Calculated properties

Calculations on Y3Cu4Si4 [Immm] with DFT (r2SCAN) yield a 1D u_rms(Y) at 0 K of 0.036 Å, a 1D u_rms(Cu) at 0 K of 0.046 Å and a 1D u_rms(Si) at 0 K of 0.049 Å. Calculations on tetragonal Ba122 [I4/mmm, #139] with DFT (r2SCAN) yield a 1D u_rms(Ba) at 0 K of 0.041 Å, a 1D u_rms(Fe) at 0 K of 0.045 Å and a 1D u_rms(As) at 0 K of 0.042 Å.